r2SCAN gives the (310) surface of Sr2YCu2GaO7 [Ima2] (ending in Cu over SrO2, from the bulk band edges) an E_vac − E_CBM of 4.47 eV.

r2SCAN+rVV10 gives a self-trapped electron polaron in Bi6TeO12 [R-3, rhombohedral] an energy gain of the trapped state over the delocalized state of 0.57 eV, a trap level below the conduction band edge of 1.64 eV and a distortion energy E_dist of 1.07 eV.

r2SCAN predicts that InLa4Si3 [Pmm2, orthorhombic] has a principal component of the electric field gradient at the indium site of 7.97 ×10²¹ V/m², a ηQ(In) of 0.76, an abs(CQ) for In of 149 MHz and a highest nuclear quadrupole resonance frequency of indium of 23.6 MHz.

r2SCAN gives BeGeAsP [I212121] a constant-volume temperature coefficient of the bandgap at room temperature of -0.27 meV/K, a constant-volume zero-point band-gap renormalisation of -70 meV and an electron-phonon renormalization of the band gap at room temperature (fixed lattice) of -119 meV.

r2SCAN gives Ga3ZnAg4 [Immm, orthorhombic] an unscreened Drude plasma frequency ħω_p of 7.41 eV, a minimum unscreened plasma energy over polarizations of 6.90 eV, a lowest bulk plasmon energy of 11.67 eV, a LSPR quality factor −ε′/ε″ (λ = 633 nm) of 1.3, a solar-weighted absorptance of an optically thick sample of 19 % and a luminous transmittance of a 10 nm thick film of 18 %.

r2SCAN gives a (130)-oriented surface of InCu3La3 [Cmcm, orthorhombic] a CH4 adsorption energy ΔE_ads in the molecular state from r2SCAN of -0.22 eV.

r2SCAN gives CsNa3P4O12·4H2O [Imm2] an E_hull of 33 meV atom⁻¹, an atomization energy per atom of 4.45 eV atom⁻¹ and a mass per unit volume of 2.53 g cm⁻³.

r2SCAN predicts that CaAg2S2 [P-3m1] has a modulus of rigidity (G) of 28.9 GPa, an elastic modulus (E) of 75.6 GPa, a negative ratio of transverse to axial strain of 0.31, a mass per unit volume of 5.13 g cm⁻³, an incompressibility K of 65.9 GPa and a Ranganathan–Ostoja-Starzewski anisotropy index of 0.22.

PBEsol gives Nb3ScYC4 [Cm, monoclinic] ((001)-plane biaxial strain: +1.2%) a N(E) within ~0.2 eV of EF of 0.366 states/eV per atom, a total energy per atom referenced to zero strain of 5.284 meV atom⁻¹ and a direction-averaged in-plane stress σip (positive for tension) of 5.199 GPa.

r2SCAN+rVV10 shifted to the HSE06 gap gives C15H26Br2N2Zn [P1, triclinic] a refractive index n for 589 nm light polarised at 27° to the c axis of 1.67, a principal refractive index at 589 nm (19° from b) of 1.69 and a refractive index at 589 nm nearly parallel to a* of 1.71.

r2SCAN+U gives LiMnF4·H2O [Pnma] a Curie point Tc of 33 K, a magnetic ordering temperature in the mean-field approximation of 69 K, a Weiss temperature of 69 K, a magnon bandwidth of 18 meV, a magnon stiffness of 9.1 meV Å² and an A_exch of 0.16 pJ/m.

HSE06 gives conduction electrons in NdO2H2Cl [P21/m, monoclinic] a 900 K Seebeck coefficient when doped to 1e+18 carriers per cubic centimeter of -642 uV/K, a 900 K Seebeck coefficient when doped to 1e+19 carriers per cubic centimeter of -444 uV/K, a 900 K Seebeck coefficient when doped to 1e+20 carriers per cubic centimeter of -254 uV/K and a 900 K Seebeck coefficient when doped to 1e+21 carriers per cubic centimeter of -106 uV/K.